DFT results

| compound | symmetry | case | theory | remark | result | lab value |
|---|---|---|---|---|---|---|
| monoclinic ScMgHfZr<sub>3</sub> intermetallic | P2<sub>1</sub>/m | - | DFT (r2SCAN) | - | theoretical E<sub>gap</sub> with SO coupling 0.00 eV | - |
| tetragonal LiMgPSe<sub>4</sub> | I-4 | - | DFT (r2SCAN) | - | r2SCAN gap without SOC 2.04 eV | - |
| cristobalite-type boron orthophosphate | - | - | DFT (r2SCAN) | - | hole Fröhlich mass 4.4 m0; electron Fröhlich mass 0.57 m0 | - |
| orthorhombic FeC<sub>6</sub>N<sub>2</sub>H<sub>4</sub>Br<sub>2</sub> | Pmc2<sub>1</sub> | - | r²SCAN+rVV10 | - | main component V<sub>zz</sub> of the EFG tensor at Fe 19.7 ×10²¹ V/m²; η<sub>Q</sub>(Fe) 0.45 | - |
| CsTi(SO4)2 | P-1 | - | r²SCAN+U | - | width of the fully spin-polarized energy window below the VBM 2.37 eV; spin splitting between the conduction band edges 0.63 eV | - |
| tetragonal thallium copper sulfide TlCu<sub>4</sub>S<sub>3</sub> | P4/mmm | - | DFT (r2SCAN) | - | 400–700 nm absorption cross section per volume of a sphere in water in the small-particle limit 8.1 μm²/μm³; 700–1350 nm absorption cross section per volume of a sphere in water in the small-particle limit 4.8 μm²/μm³ | - |
| monoclinic calcium zirconium titanium oxide CaZrTi<sub>2</sub>O<sub>7</sub> | C2 | - | DFT (r2SCAN) | - | volume per atom 14.1 A^3/atom | - |
| H3OBr | R3m | sheet, 3 layers | rVV10 | - | energy of cleavage 0.29 J/m^2 | - |
| rhombohedral cadmium lead tin sulfide Cd<sub>2</sub>Pb<sub>2</sub>SnS<sub>5</sub> | R3m | - | PET-OMat-S+D3(BJ) (machine-learned potential) | - | incompressibility 63 GPa | - |
| orthorhombic manganese rhodium boride MnRh<sub>5</sub>B<sub>2</sub> | Immm | - | DFT (r2SCAN) | - | logarithmic derivative of the magnetic moment with respect to volume 0.60; inverse volume compressibility 219 GPa | - |
| CeMn₂Na₃Se₆ | C2/m | - | DFT (r2SCAN) | - | magnetisation μ<sub>0M</sub> 0.37 T; degree of spin polarisation at the Fermi energy 100 % | - |
| In6Se3S5 | R3m | P substituting for S (site 1 of 3), 1 in 10 | DFT (r2SCAN) | - | lattice parameter a 7.918 angstrom; length of lattice vector c 19.83 angstrom; average distance from the impurity site to the 4 nearest atoms 2.576 angstrom; ΔV<sub>atom</sub>/V<sub>atom</sub> 0.564 % | - |
| orthorhombic Pd<sub>4</sub>Ag intermetallic | Immm | (0 0 1) facet, d<sub>slab</sub> = 20.8 Å | hybrid DFT (HSE06) | doubtful: it includes the strain energy of another functional's geometry | surface energy γ 1.63 J/m^2 | - |
| orthorhombic MgPt<sub>5</sub> intermetallic | Cmmm | uniaxial ε_[100] = +1.5%, ε<sub>⊥</sub> = 0 | HISS | - | theoretical bandgap energy 0.00 eV | - |
| trigonal La<sub>3</sub>P<sub>2</sub>Te | P-3m1 | - | r²SCAN+rVV10 | - | reflectance (λ = 450 nm) 31 %; reflectance (λ = 550 nm) 29 %; reflectance (λ = 633 nm) 27 %; reflectance (λ = 650 nm) 26 % | - |
| Rh3Al on amorphous ZrO2 | - | - | DFT (r2SCAN) | a learned potential made the glass | separated-electrode WF 4.51 eV; unrelaxed work of separation 2.10 J/m^2 | - |
| tetragonal IrNiCu<sub>4</sub> intermetallic | P4/mmm | - | DFT-PBEsol | - | lowest optical-branch frequency at the BZ center (negative for an imaginary mode) 79.87 cm-1; e-ph resistivity at 300 K (I ∥ ab) 7.523 uOhm cm; c-axis resistivity due to electron-phonon scattering at 300 K 17.60 uOhm cm; mean free path of electrons at 300 K 9.924 nm | - |
| monoclinic Sc<sub>2</sub>MoAl<sub>2</sub>Ga intermetallic | C2/m | - | hybrid DFT (HSE06) | - | volume per atom 17.8 A^3/atom | - |
| tetragonal MgCdSi<sub>2</sub>As<sub>4</sub> | I-4 | Al at the Mg position | r²SCAN with HSE06 band edges | - | ε(+/0) − E<sub>v</sub> 1.86 eV; E<sub>c</sub> − ε(+/0) 0.03 eV | - |
| monoclinic BIT (Bi<sub>4</sub>Ti<sub>3</sub>O<sub>12</sub>) | Cc | - | hybrid DFT (HSE06) | - | net spin moment 0.00 Bohr magnetons per atom | - |
| trigonal barium iron hafnium oxide Ba<sub>3</sub>Fe<sub>2</sub>HfO<sub>9</sub> | P-3m1 | - | r²SCAN+U | - | orbital-resolved DOS at E<sub>F</sub> for Ba 5d (eV⁻¹ per Ba atom) 0.002; orbital-resolved DOS at E<sub>F</sub> for Fe 3d (eV⁻¹ per Fe atom) 0.070; orbital-resolved DOS at E<sub>F</sub> for Hf 5d (eV⁻¹ per Hf atom) 0.012; orbital-resolved DOS at E<sub>F</sub> for O 2p (eV⁻¹ per O atom) 0.13 | - |
| orthorhombic magnesium zinc beryllium oxide MgZnBeO<sub>3</sub> | Pmn2<sub>1</sub> | - | DFT (r2SCAN) | - | crystallographic density D<sub>x</sub> 4.47 g/cc; energy relative to the most stable decomposition products 87 meV per atom; cohesive energy 5.03 eV per atom | - |
| L12 NbZn<sub>3</sub>(1 1 0) surface | Pm-3m | - | DFT-PBEsol | - | surface energy γ 2.23 J/m^2 | - |
| trigonal In<sub>6</sub>AsSb<sub>5</sub> | P3m1 | - | PET-OMAD-S (machine-learned potential) | - | lowest optical-branch frequency at the BZ center (negative for an imaginary mode) 22.94 cm-1; average lattice thermal conductivity at 300 K 7.927 W/mK; in-plane (⊥ c) lattice thermal conductivity at 300 K 8.042 W/mK; c-axis κ<sub>lat</sub> at 300 K 7.698 W/mK; direction-averaged lattice contribution to the thermal conductivity at 300 K with every element isotopically pure 7.956 W/mK | - |
| ilmenite-type lithium metaniobate | - | strained +3% in shear between [1-100] and [11-20] | HSE06+BSE | - | E<sub>b</sub> (lowest direct exciton) 0.949 eV; lowest bright exciton energy 4.599 eV; refractive index n at 589 nm with electron-hole interaction 2.198 | unstrained LiNbO3 (R3c): refractive index = 2.29 (at 633 nm, zero field) |
| spinel ZnIn2O4 | Fd-3m | Al on Zn's site, in the growth that favours it most | r²SCAN with HSE06 band edges | further charges may be stable | defect formation enthalpy with the Fermi energy at midgap -0.89 eV | - |
| orthorhombic ZnAgAsO<sub>4</sub> | Cmcm | - | DFT (r2SCAN) | - | electron effective mass 0.29 m0 | - |
| orthorhombic calcium titanium oxide CaTi<sub>3</sub>O<sub>7</sub> | Pnma | - | r²SCAN shifted to the HSE06 gap | - | optical absorption edge at 1 μm⁻¹ (direct transitions only) 4.66 eV; theoretical onset–gap separation (E<sub>onset</sub> − E<sub>gap</sub>) 0.02 eV; optical absorption edge at 10 μm⁻¹ (direct transitions only) 5.95 eV; direct absorption coefficient at 589 nm 0.00 per μm; η<sub>max</sub> of an ideal 0.5 μm thick solar cell (direct transitions only) 0.0 % | - |
| cubic lanthanum copper cobalt oxide LaCu<sub>3</sub>Co<sub>4</sub>O<sub>12</sub> | Im-3 | at a temperature of 600 K | r²SCAN+U | - | lattice thermal conductivity without isotope scattering 11 W/mK; C<sub>V</sub> 4.12 MJ/(m³ K); heat-capacity-weighted phonon–phonon linewidth in per cent of frequency 1.7; cubic force at classical thermal amplitudes (% of harmonic) 18 | - |
| orthorhombic Si<sub>2</sub>Te | Cmcm | temperature: 300, grain: 1 | Boltzmann equation in r²SCAN+rVV10 | without scattering by electrons | orientation-averaged phonon thermal conductivity at 300 K from r²SCAN Boltzmann transport calculations 14.82 W/mK; smallest principal value of the lattice thermal conductivity tensor at 300 K from the Boltzmann transport equation with r²SCAN 1.30 W/mK; ratio of maximum to minimum directional lattice thermal conductivity at 300 K from the Boltzmann transport equation with the r2SCAN functional 19.46; direction-averaged κ<sub>L</sub> (r2SCAN, phonon BTE, 300 K, grain size 1 nm) 0.698 W/mK | - |
| hexagonal yttrium nickel zinc germanide Y<sub>3</sub>NiZn<sub>3</sub>Ge<sub>2</sub> | P-62m | - | DFT (r2SCAN) | - | unscreened plasma energy of the conduction electrons 2.75 eV; position of the lowest plasmon resonance 14.62 eV; solar absorptance of an opaque sample 49 %; visible light transmission (VLT) through a 10 nm film 21 %; width of the photon-energy range with hyperbolic dispersion 0.00 eV; average imaginary part of the interband relative permittivity (800–2500 nm) 24 | - |
| PtO(SeO4) | I-4 | - | r²SCAN+rVV10 | - | crystallographic density D<sub>x</sub> 7.44 g/cc; energy relative to the most stable decomposition products 278 meV per atom; cohesive energy 3.66 eV per atom; DOS(E<sub>F</sub>) 0.29 per eV per atom | - |